First-principles data

r2SCAN+rVV10 gives ZnCu2Ge5P8 [I-4m2] a conventional cell volume of 612.5 Å³, a number of atoms in the cell of 32 and a volume per atom of 19.14 Å³.
r2SCAN predicts that Ac2SeTeH2 [P-3m1] has a cell volume V (6 atoms) of 142.9 Å³.
r2SCAN predicts that CuBaGe [P63/mmc] has a unit-cell volume of 155.9 Å³ and a number of formula units Z of 2.
r2SCAN+D3(BJ)-ATM gives GeSbTe3 [R-3] a unit-cell volume (hexagonal axes) of 989.6 Å³ and a number of formula units Z of 6.
PBEsol predicts that Sn3GeO8 [I-42m] has a volume of the unit cell of 260.8 Å³, a number of formula units Z of 2 and a volume per atom of 10.87 Å³.
r2SCAN+rVV10 predicts that Sc3AlTe4Se2 [I41/amd] has a cell volume (80 atoms) of 2252 Å³.
r2SCAN+U predicts that Co3La4O10 [Fmm2] has a unit cell volume (68 atoms) of 841.2 Å³.
r2SCAN gives TiCa2Se4 [Pbam] a unit-cell volume of 345.8 Å³ and a number of atoms in the cell of 14.
B3PW91 predicts that KCsSb2O4 [C2] has a unit cell volume (16 atoms) of 391.0 Å³.
rev-vdW-DF2 gives CdCl2-type NiI2 [R-3m] (remark: not the ground state) a unit-cell volume (hexagonal axes) of 260.1 Å³, a number of formula units Z of 3 and a volume per atom of 28.90 Å³.
PET-OMAD-S (machine-learned potential) gives AgKC2N2 [R-3m] a volume of the unit cell (hexagonal axes) of 424.1 Å³, a number of formula units Z of 3 and a volume per atom of 23.56 Å³.
PBEsol predicts that Li7Ge2 [P-3m1] has a cell volume of 133.3 Å³ and a number of formula units Z of 1.
r2SCAN gives W4TaHf [F-43m] a unit cell volume (Z = 4) of 424.8 Å³ and a volume per atom of 17.70 Å³.
LDA predicts that Ge2Te3 [R-3m] has a unit cell volume (hexagonal axes, 15 atoms) of 397.4 Å³ and a volume per atom of 26.49 Å³.
r2SCAN predicts that AlGaCdTe4 [I-4] has a unit-cell volume of 457.2 Å³, a number of formula units Z of 2 and a volume per atom of 32.66 Å³.
EAM (force field) predicts that NiPdPtFe [P2/m] has a unit cell volume (4 atoms) of 51.37 Å³ and a volume per atom of 12.84 Å³.